First-principles data

Formula & Symmetry & Method & Remark & Result \\
\hline
La4Ni3O10 & I4/mmm & r2SCAN+U & - & formation energy per atom -2.71 eV/atom \\
hexagonal K$_6$PdTe$_2$ & P$\bar{6}$, #174 & r2SCAN+rVV10 & without LO-TO splitting & highest Γ-point phonon frequency 148 cm-1 \\